Calculated properties

[HSE06] tetragonal AgMg₂InTe₄ (space group I4̄2m, No. 121), samarium substituting for silver (remark: further charges may be stable; 4f levels left out): ε(2+/+) − E_v = 1.51 eV, E_c − ε(2+/+) = 0.55 eV, ε(+/0) − E_v = 2.00 eV, E_c − ε(+/0) = 0.06 eV
[HSE06] monoclinic HfO2, N_i–N_i pair: ε(−/2−) − E_v = 3.39 eV, E_c − ε(−/2−) = 2.30 eV